Calculated properties

Crystal, Symmetry, Method, Result
CuZn2GaTe4, #121, r²SCAN, conventional cell volume (16 atoms) 447.0 Å³
AgTaP2, #166, GGA-PBEsol, "unit-cell volume (hexagonal axes, 12 atoms) 198.2 Å³"
NiMn2O4, #10, r2SCAN+U, volume of the unit cell 76.30 Å³; number of atoms in the cell 7
MnWN2, #194, GGA-PBEsol, cell volume V (Z = 2) 73.79 Å³
SrMoF6, #225, WC, unit cell volume 660.2 Å³; number of atoms in the cell 32; volume per atom 20.63 Å³
Y3CoO6, #148, r²SCAN, conventional cell volume (hexagonal axes) 777.6 Å³; number of atoms in the cell 60
ScHfW4, #216, mBEEF, unit cell volume 425.0 Å³; number of formula units Z 4
CdI2-type VTe2, -, rVV10, cell volume 79.72 Å³; number of atoms in the cell 3; volume per atom 26.57 Å³
PdV2Te6, #12, r2SCAN+rVV10, cell volume V 467.3 Å³; number of atoms in the cell 18
CdSe, #63, r2SCAN+rVV10, unit cell volume 198.0 Å³; number of atoms in the cell 8; volume per atom 24.76 Å³
ordered Sn0.25Si0.75O2, #5, MACE-MPA-0 (machine-learned potential), unit-cell volume 407.1 Å³; number of atoms in the cell 24
Pt, -, r²SCAN, conventional cell volume 61.62 Å³; number of atoms in the cell 4; volume per atom 15.40 Å³
NaSrTaWO6, P4mm, r²SCAN, unit cell volume (Z = 1) 124.4 Å³
TiMoSi2C4, #156, HISS, conventional cell volume 91.53 Å³; number of atoms in the cell 8; volume per atom 11.44 Å³
BaAl2, P63/mmc, r²SCAN, volume of the unit cell 314.2 Å³; number of formula units Z 4; volume per atom 26.18 Å³
PbGaAlTe4, #125, HSE, cell volume 452.0 Å³; number of atoms in the cell 14
GaB7N8, Imm2, r2SCAN+D3(BJ), unit cell volume (32 atoms) 311.4 Å³; volume per atom 9.732 Å³
InGa3N4, #38, GGA-PBE, cell volume V 204.8 Å³; number of formula units Z 2; volume per atom 12.80 Å³
Ni7PdSi4, I-42m, PET-OMat-S (machine-learned potential), unit cell volume (24 atoms) 308.8 Å³
Mg2CdTe3, #36, r²SCAN, unit cell volume (Z = 4) 822.8 Å³
Ti3NbN4, #166, r²SCAN, volume of the unit cell (hexagonal axes) 469.0 Å³; number of formula units Z 6
InGa4AlN6, #25, HSE, unit cell volume 141.7 Å³; number of atoms in the cell 12; volume per atom 11.81 Å³
ordered Hf0.75Ti0.25O2, #121, revPBE, unit cell volume 272.0 Å³; number of atoms in the cell 24
Co5Ni, #189, r²SCAN, conventional cell volume (Z = 1) 63.60 Å³
MnCoTiO4, #63, PBE+U, volume of the conventional unit cell 347.2 Å³; number of atoms in the cell 28
MnCoIr2, #123, r²SCAN, cell volume V (Z = 1) 53.20 Å³
NbOI3, #5, r2SCAN+rVV10, unit cell volume (Z = 4) 626.2 Å³
WO2, Fm-3m, DFT-LDA, cell volume V (Z = 4) 114.6 Å³; volume per atom 9.552 Å³
CuAuTa2Se5, #11, r2SCAN+rVV10, unit cell volume (Z = 8) 1539 Å³
Nb3Zn, Pm-3n, r²SCAN, unit-cell volume (8 atoms) 136.3 Å³; volume per atom 17.04 Å³
MgIn4ON4, Pmc21, r2SCAN+rVV10, unit-cell volume (Z = 4) 592.0 Å³; volume per atom 14.80 Å³
IrNi2Si6, P-3m1, SCAN, cell volume (Z = 1) 123.1 Å³; volume per atom 13.68 Å³